trigonal Th14SbAs6O7N7 [P3] by r2SCAN+rVV10 → ρ_calc 9.55 g/cm^3, energy relative to competing phases 29 meV atom⁻¹, atomization energy per atom 7.21 eV atom⁻¹
hexagonal LaMg2ZnP3 [P6_3/mmc] by DFT (r2SCAN) → 1D u_rms(La) at 0 K 0.035 angstrom, 1D u_rms(Mg) at 0 K 0.059 angstrom, 1D u_rms(Zn) at 0 K 0.052 angstrom, 1D u_rms(P) at 0 K 0.051 angstrom
Ga3AlSb4 [P-43m], at 8 GPa by WC → calculated energy band gap 0.67 eV
orthorhombic TiSn7O16 (110) [Immm], outermost layer 4 O, subsurface TiSn3, from the bulk band edges by hybrid DFT (HSE06) → surface electron affinity 5.66 eV